Calculated properties

Au2La3Si3 [Cmcm, orthorhombic] was studied in r2SCAN, where its electrons per atom (filled shells, La 5d) equals 2.1, its band centre from the Fermi level (filled shells, La 5d) equals -2.43 eV, its electrons per atom (filled shells, La 4f) equals 0.2, its band centre from the Fermi level (filled shells, La 4f) equals -1.99 eV, its electrons per atom (filled shells, Au 5d) equals 9.5 and its band centre from the Fermi level (filled shells, Au 5d) equals -5.50 eV.